SevenNet-0+D3(BJ) (machine-learned potential) predicts that Ga2AlSb3 (P3m1) has a unit cell volume of 173.8 Å³ and a number of atoms in the cell of 6.
r²SCAN gives Mo₂BP (#194) a unit cell volume (Z = 2) of 102.9 Å³.
r2SCAN+U predicts that SrMn₄O₈ (#2) has a unit cell volume of 156.5 Å³ and a number of formula units Z of 1.
PET-MAD-S 1.6 (machine-learned potential) gives HgAs₂ (#69) a unit cell volume (12 atoms) of 289.5 Å³.
MACE-MPA-0 (machine-learned potential) gives Zn3SSeTe (Imm2) a unit cell volume (12 atoms) of 293.3 Å³.
vdW-DF3-opt1 predicts that HfRuCoAl (#44) has a unit cell volume (8 atoms) of 112.9 Å³.
r2SCAN+rVV10 gives InB₄P₃N₂ (#160) a unit cell volume (hexagonal axes, 30 atoms) of 334.7 Å³.
r2SCAN+rVV10 predicts that C₁₉H₁₁Cl₂F₃N₄O (#9) has a unit cell volume (Z = 4) of 1802 Å³.
SevenNet-l3i5 (machine-learned potential) predicts that LaPtZn (#194) (remark: doubtful: it relaxed to a cell whose proportions differ from the given one's by over 8%) has a unit cell volume (6 atoms) of 133.9 Å³.
LDA predicts that Pb2ZrHfO6 (P4/mmm) has a unit cell volume (10 atoms) of 137.4 Å³.
rev-vdW-DF2 predicts that Mg₂AlGaTe₂Se₃ (#12) has a unit cell volume of 930.3 Å³ and a number of atoms in the cell of 36.
BEEF-vdW gives AuBeAs (#186) a unit cell volume (6 atoms) of 106.9 Å³.
HSE gives Ac₂O₃ (#206) a unit cell volume (Z = 16) of 1634 Å³ and a volume per atom of 20.43 Å³.
SevenNet-0 (machine-learned potential) predicts that Lu₄CSe₃ (#65) has a unit cell volume (16 atoms) of 331.1 Å³ and a volume per atom of 20.70 Å³.
r²SCAN gives NaHf₂Be₃ (#166) a unit cell volume (hexagonal axes) of 649.8 Å³, a number of formula units Z of 6 and a volume per atom of 18.05 Å³.
r2SCAN+rVV10 gives EuAg2GeSe4 (I222) a unit cell volume (Z = 2) of 393.8 Å³.
r2SCAN+rVV10 gives In₃SeS₃ (#160) a unit cell volume (hexagonal axes) of 481.7 Å³ and a number of formula units Z of 3.
PET-OMAD-S (machine-learned potential) gives SrHg (#221) a unit cell volume (Z = 1) of 59.97 Å³.
PBE+D3(BJ) gives ordered InSe₀.₅S₀.₅ (#156) a unit cell volume (16 atoms) of 443.7 Å³.
r2SCAN+rVV10 gives CsVS₂ (#71) a unit cell volume (16 atoms) of 474.9 Å³.
GGA-PBEsol gives Sn3GeSi2N8 (Imm2) a unit cell volume (28 atoms) of 308.0 Å³.
SevenNet-l3i5 (machine-learned potential) gives AsVO4 (I41/amd) a unit cell volume of 294.7 Å³ and a number of formula units Z of 4.
PBE+D3(BJ) gives Cd2SbBr (P3m1) a unit cell volume of 361.8 Å³ and a number of formula units Z of 3.
SevenNet-l3i5 (machine-learned potential) gives orthorhombic NiGe a unit cell volume of 108.7 Å³ and a number of formula units Z of 4.